1. Nb2Pd3 (Fmmm): SevenNet-0 (machine-learned potential) cell volume V (Z = 4) 328.9 Å³
2. LaMnFe (Imma): MACE-MPA-0 (machine-learned potential) cell volume V (Z = 4) 213.7 Å³, volume per atom 17.81 Å³
3. copper metaborate CuB2O4: revPBE+D3 cell volume V 755.2 Å³, number of formula units Z 12
4. orthorhombic TiMoOBr7 (Fmm2, no. 42): DFT (PBE) cell volume V (Z = 8) 4043 Å³
5. K2PdTe2 (Immm): DFT (r2SCAN) cell volume V (Z = 2) 328.3 Å³
6. rutile IrO2: PET-MAD-S 1.6 (machine-learned potential) cell volume V (Z = 2) 63.86 Å³
7. monoclinic gallium niobium oxide Ga2Nb3O8 (Cm, no. 8): DFT (r2SCAN) cell volume V (Z = 2) 387.1 Å³
8. monoclinic barium tantalum oxide BaTa3O8 (C2/m, no. 12): BEEF-vdW cell volume V 439.9 Å³, number of formula units Z 2, volume per atom 18.33 Å³